With PET-OMat-S (machine-learned potential), we obtain for Sc7InN8 (R-3m) a unit cell volume (hexagonal axes) of 562.3 Å³ and a number of formula units Z of 3.